According to PET-MAD-S 1.6 (machine-learned potential), trigonal Zn6STe5 (P3m1) has a conventional cell volume (Z = 1) of 324.0 Å³ and a volume per atom of 27.00 Å³.

According to DFT-HSE06, triclinic RbSbS2 (P-1) has a conventional cell volume of 501.5 Å³ and a number of formula units Z of 4.

According to DFT-r2SCAN, tetragonal Ti2WAl (P4/mmm) has a conventional cell volume (Z = 1) of 64.40 Å³.

According to DFT-r2SCAN, delta-WN (P-6m2) has a conventional cell volume of 20.50 Å³ and a number of atoms in the cell of 2.

According to DFT-PBEsol, InAu2Bi (Cm) has a conventional cell volume (Z = 2) of 190.5 Å³ and a volume per atom of 23.82 Å³.

According to MEAM (force field), D011 nickel trialuminide has a conventional cell volume of 237.0 Å³, a number of formula units Z of 4 and a volume per atom of 14.82 Å³.

At the r2SCAN+SOC level, cubic ScPd2Sb (Fm-3m) shows a conventional cell volume of 283.2 Å³, a number of formula units Z of 4 and a volume per atom of 17.70 Å³.

According to MS1, tetragonal SrGa2S4 (strontium thiogallate) (I422) has a conventional cell volume (14 atoms) of 342.1 Å³.

According to DFT-r2SCAN, rhombohedral Ti4Ga2C3 (R-3m) has a conventional cell volume (hexagonal axes, 27 atoms) of 345.3 Å³ and a volume per atom of 12.79 Å³.

At the PET-MAD-S 1.6 (machine-learned potential) level, monoclinic Ti2ZrMoC4 (P2/m) shows a conventional cell volume of 87.01 Å³ and a number of formula units Z of 1.

At the DFT-PBEsol level, trigonal NaGeP (P3m1) shows a conventional cell volume of 64.49 Å³, a number of atoms in the cell of 3 and a volume per atom of 21.50 Å³.

At the DFT-r2SCAN level, rhombohedral ordered PbTe0.5S0.5 (R-3m) shows a conventional cell volume (hexagonal axes, 12 atoms) of 366.1 Å³.